At the HSE06 hybrid DFT level, Cs2Nb(O2)F5 (space group Fmm2) shows a calculated least direct gap of 4.59 eV.